Calculated properties

At the HSE06 level, F on O's site in SrO3 (Aea2) (site 8b at 0.12 0.14 0.62) (remark: further charges may be stable) shows a charge-state transition level (0/-) referenced to the VBM of 1.16 eV and a charge-state transition level (0/-) under the CBM of 3.32 eV.
According to r2SCAN with HSE06 band edges, Al on the Zn site in Zn2SnSiN4 (Pmn21) has a charge-state transition level (+/0) referenced to the VBM of 2.52 eV and a charge-state transition level (+/0) under the CBM of 0.03 eV.
At the HSE06 level, the Ca vacancy in anti-K2NiF4-type Ca4Bi2O (4c position, (x, y, z) = (0, 0.5, 0)) shows a charge-state transition level (0/-) referenced to the VBM of 0.00 eV, a charge-state transition level (0/-) under the CBM of 1.43 eV, a charge-state transition level (-/2-) referenced to the VBM of 0.03 eV and a charge-state transition level (-/2-) under the CBM of 1.39 eV.
At the r2SCAN with HSE06 band edges level, the O vacancy in K2SrP4O12 (I-4) (8g (0.19, 0.75, 0.34)) (remark: further charges may be stable) shows a charge-state transition level (2+/0) referenced to the VBM of 2.50 eV and a charge-state transition level (2+/0) under the CBM of 5.15 eV.
At the r2SCAN+rVV10 with HSE06 band edges level, Li on Zn's site in Hg3ZnS4 (P-43m) shows a charge-state transition level (+/-) referenced to the VBM of 0.14 eV and a charge-state transition level (+/-) under the CBM of 0.91 eV.
At the r2SCAN with HSE06 band edges level, the S vacancy in CdGa4As4S (R3m) shows a charge-state transition level (0/-) referenced to the VBM of 1.09 eV and a charge-state transition level (0/-) under the CBM of 0.15 eV.
At the r2SCAN with HSE06 band edges level, O vacancy in TiSnO4 (I41md) (site 8b at 0 0.2 0.24) (remark: further charges may be stable) shows a charge-state transition level (2+/0) referenced to the VBM of 2.63 eV and a charge-state transition level (2+/0) under the CBM of 0.81 eV.
At the r2SCAN+rVV10 with HSE06 band edges level, Al on Zn's site in Cd3ZnTe4 (I-42m) shows a charge-state transition level (+/0) referenced to the VBM of 1.70 eV and a charge-state transition level (+/0) under the CBM of 0.01 eV.
According to DD-RSH-CAM, an interstitial H atom in SrCaF4 (R-3m) has a charge-state transition level (+/-) referenced to the VBM of 8.88 eV and a charge-state transition level (+/-) under the CBM of 4.09 eV.
At the r2SCAN+rVV10 with HSE06 band edges level, F on the S site in Hf2TiS6 (C2/m) (on the 4i (0.37, 0, 0.98) site) (remark: further charges may be stable) shows a charge-state transition level (+/0) referenced to the VBM of 0.95 eV and a charge-state transition level (+/0) under the CBM of 0.36 eV.
According to HSE06, Ti on the Al site in amorphous AlN (atomic ratio Al:N = 50:50) (⟨…⟩ over sites) (remark: this method failed its lab check in oxides; a learned potential made the glass) has a charge-state transition level (+/0) referenced to the VBM of 2.53 eV and a charge-state transition level (+/0) under the CBM of 0.98 eV.
According to HSE06, C on the O site in moganite (silica) (Wyck. 8f, x/a = 0.21, y/b = 0.43, z/c = 0.69) (remark: further charges may be stable) has a charge-state transition level (4+/2+) referenced to the VBM of 1.11 eV, a charge-state transition level (4+/2+) under the CBM of 6.67 eV, a charge-state transition level (2+/0) under the CBM of 6.22 eV, a charge-state transition level (0/-) referenced to the VBM of 5.02 eV and a charge-state transition level (0/-) under the CBM of 2.75 eV.
At the HSE06 level, antisite S on the Br sublattice in LaSbS2Br2 (P21/c) (4e (0.42, 0.12, 0.37)) shows a charge-state transition level (+/-) referenced to the VBM of 1.19 eV and a charge-state transition level (+/-) under the CBM of 1.80 eV.
At the r2SCAN+rVV10 with HSE06 band edges level, the Pt vacancy in CsRbPtH2 (R3m) shows a charge-state transition level (2+/+) referenced to the VBM of 1.06 eV, a charge-state transition level (2+/+) under the CBM of 2.17 eV, a charge-state transition level (+/0) referenced to the VBM of 1.36 eV and a charge-state transition level (+/0) under the CBM of 1.87 eV.
According to DD-RSH-CAM, the O vacancy in Bi3Ga5O12 (Ia-3d) (remark: further charges may be stable) has a charge-state transition level (2+/0) referenced to the VBM of 2.98 eV and a charge-state transition level (2+/0) under the CBM of 2.18 eV.
At the HSE06 level, antisite Zn on the Ba sublattice in Ba2ZnSb2 (Ibam) shows a charge-state transition level (0/2-) referenced to the VBM of 0.54 eV and a charge-state transition level (0/2-) under the CBM of 0.26 eV.
According to r2SCAN+rVV10 with HSE06 band edges, antisite Ag on the Ba sublattice in BaAgScSe3 (P21/m) has a charge-state transition level (0/-) referenced to the VBM of 0.03 eV and a charge-state transition level (0/-) under the CBM of 1.39 eV.
At the r2SCAN with HSE06 band edges level, F on S's site in Ga5As3S3 (Pmm2) (site 1b at 0 0.5 0.8) shows a charge-state transition level (+/-) referenced to the VBM of 1.33 eV and a charge-state transition level (+/-) under the CBM of 0.38 eV.
At the HSE06 level, interstitial Sn in chalcopyrite ZnSnN2 (I-42d) (remark: further charges may be stable) shows a charge-state transition level (4+/3+) referenced to the VBM of 1.05 eV, a charge-state transition level (4+/3+) under the CBM of 0.12 eV, a charge-state transition level (3+/2+) referenced to the VBM of 1.11 eV, a charge-state transition level (3+/2+) under the CBM of 0.07 eV, a charge-state transition level (2+/+) referenced to the VBM of 1.14 eV and a charge-state transition level (2+/+) under the CBM of 0.03 eV.
According to r2SCAN with HSE06 band edges, N on Se's site in ternary skutterudite Rh2Ge3Se3 (R-3) (site 18f at 0.05 0.6 0.6) has a charge-state transition level (0/-) referenced to the VBM of 0.01 eV and a charge-state transition level (0/-) under the CBM of 0.96 eV.
At the HSE06 level, P vacancy in BaAu2P4 (Fddd) (remark: further charges may be stable) shows a charge-state transition level (+/-) referenced to the VBM of 0.34 eV and a charge-state transition level (+/-) under the CBM of 0.35 eV.
According to HSE06, an interstitial H atom in Zr2ON2 (P1) has a charge-state transition level (+/-) referenced to the VBM of 2.08 eV and a charge-state transition level (+/-) under the CBM of 0.57 eV.
At the HSE06 level, a N interstitial in In2(CN2)3 (R-3c) (remark: further charges may be stable) shows a charge-state transition level (3+/2+) referenced to the VBM of 0.42 eV, a charge-state transition level (3+/2+) under the CBM of 2.95 eV, a charge-state transition level (2+/+) referenced to the VBM of 0.98 eV, a charge-state transition level (2+/+) under the CBM of 2.38 eV, a charge-state transition level (+/0) referenced to the VBM of 1.01 eV and a charge-state transition level (+/0) under the CBM of 2.36 eV.
According to r²SCAN, Bi on the Al site in amorphous AlO (atomic ratio Al:O = 40:60) (⟨…⟩ over sites) (remark: the same calculation in HSE06 failed its lab check; a learned potential made the glass) has a charge-state transition level (+/0) referenced to the VBM of 0.22 eV and a charge-state transition level (0/-) referenced to the VBM of 4.00 eV.